| compound | symmetry | system | theory | remark | result | observed |
|---|---|---|---|---|---|---|
| rhombohedral perovskite LaAlO₃ | - | +2.4% shear strain between [1-100] and [11-20] | HSE06+BSE | - | refractive index n at 589 nm with electron-hole interaction 2.147 | unstrained LaAlO3 (R-3c): refractive index = 2 (single crystal, at 611 nm) |
| Co₀.₇₅Fe₀.₂₅B | Pnma | substitutionally disordered alloy | r2SCAN | - | enthalpy of mixing 26.2 meV atom⁻¹; interaction parameter Ω 0.279 eV per shared site; density ρ 7.45 g cm⁻³; excess volume relative to Vegard's law -0.1 % | - |
| W₂MoSe₆ | P6̄m2 | F at the Se position, site 2g at 0 0 0.08 | HSE06 | - | E(1+/0) - E_VBM 0.54 eV; E_CBM - E(1+/0) 0.99 eV; E(0/1−) - E_VBM 1.53 eV; E_CBM - E(0/1−) 0.01 eV | - |
| Zr2ON2 | P1 | - | HSE06 | - | calculated energy gap 2.95 eV | - |
| trigonal BaMg₂P₂(0001)/cubic GaP(111)B junction, coincidence cell 2 | - | - | r2SCAN+rVV10 with HSE06 band edges | - | Ev(BaMg₂P₂) - Ev(GaP) -1.23 eV; Ec(BaMg₂P₂) - Ec(GaP) -1.68 eV | - |
| Zr₆CON | P4₂nm | - | r2SCAN | - | G 60.9 GPa; Young's modulus 163 GPa; ν 0.34; density ρ 6.63 g cm⁻³; bulk modulus 173 GPa; universal elastic anisotropy (AU) 13 | - |
| Mg₂Rh₃Ga(010) | Cmmm | - | r2SCAN | - | surface formation energy 1.72 J/m² | - |
| La₃Ni₇Pd₂ | R3̄m | - | r2SCAN | - | N_5d(EF) of La in states/(eV·La atom) 0.41; N_4f(EF) of La in states/(eV·La atom) 0.038; N_3d(EF) of Ni in states/(eV·Ni atom) 0.79; N_4d(EF) of Pd in states/(eV·Pd atom) 0.19 | - |
| Sr2Ir | Fm-3m | - | r2SCAN | - | superconducting Tc for a Coulomb pseudopotential of 0.10 0.61 K; superconducting Tc for a Coulomb pseudopotential of 0.16 0.13 K | - |
| C₁₄H₁₁EuN₂O₁₁ | P1̄ | - | r2SCAN+rVV10 | - | effective density of states for holes at room temperature 4.9e+20 cm^-3; E(VB) − E(VB−1) in the spin channel of the valence-band maximum 0.00 eV; energy distance to the opposite-spin VBM 0.12 eV | - |
| Ce₂PH₂I | P3̄m1 | - | r2SCAN | - | convex hull distance ΔE_hull 12 meV atom⁻¹; atomization energy per atom 4.15 eV/atom; density ρ 5.85 g cm⁻³; energy of formation including the spin-orbit interaction -1.271 eV/atom | - |
| RbCuHfSe2S | Cmcm | - | r2SCAN | - | RMS atomic displacement (Hf, a axis, 298 K) 0.082 Å; rms displacement u_rms of Hf along [010] at T = 298 K 0.103 Å; √⟨u_c²⟩ of Hf at 298 K 0.108 Å; RMS atomic displacement (Se, a axis, 298 K) 0.089 Å; rms displacement u_rms of Se along [010] at T = 298 K 0.094 Å; √⟨u_c²⟩ of Se at 298 K 0.094 Å | - |
| BiScSe₃ | R3m | - | r2SCAN + spin-orbit coupling | The undoped crystal's own electrons and holes change the coefficient by 10 μV/K or more up to 10¹⁸ per cm³ at 600 K and up to 10¹⁹ at 900 K, and the second set's often at heavier doping and lower temperature too. Those values hang on the gap, and on giving electrons and holes the same relaxation time. r2SCAN usually makes a gap too narrow. HSE06 gives these bands a gap of 0.65 eV | undoped Seebeck coefficient at 900 K 60 uV/K | - |
| P-3m1 Ti2O(01-11) on Fm-3m Pd(100) | - | - | r2SCAN+rVV10 | - | work of interfacial separation 4.45 J/m²; shortest interfacial contact distance 2.36 Å; contact potential difference Φ(Ti₂O) − Φ(Pd) -1.56 eV | - |
| Ba₅RhAu₂ | C2/c | - | r2SCAN | - | volume per atom 39.3 Å³/atom | - |
| KDy(CO₃)₂ | C2/c | - | HSE06 | 4f levels left out | calculated energy gap 6.24 eV | - |
| YCuSc4S8 | R3m | - | r2SCAN | - | energy spacing of the two uppermost valence bands 0.00 eV | - |
| Bi2ZnTiO6 | P2 | - | r2SCAN+D4 | - | volume per atom 18.9 Å³/atom | - |
| MnCo₂Al₄ | R3̄m | - | r2SCAN | - | ρλ along the worst axis 141 ×10⁻¹⁶ Ω m² | - |
| LaCuGa₃ | I4mm | - | r2SCAN | - | rate of change of the top mode's frequency with pressure 5.0 cm-1/GPa; mode Grüneisen parameter γ(ω_max) 1.92; γ_min for phonon modes with ω ≥ 50 cm-1 1.6; bulk modulus 86 GPa | - |
| MnRhPtAl | F-43m | - | r2SCAN+rVV10 | - | volume per atom 13.9 Å³/atom | - |
| C₁₆H₁₄MnN₃O₄ | P1̄ | - | r2SCAN+rVV10 | - | electron effective mass m* 12.00 m_e | - |
| YAgSe₂ | P3̄m1 | - | PBEsol | doubtful | εs 24.0 | - |
| ordered Cd₀.₅Zn₀.₅S | Pna2₁ | S self-interstitial, in the growth that favours it most | r2SCAN with HSE06 band edges | - | defect formation energy with EF halfway between the VBM and CBM 1.78 eV | - |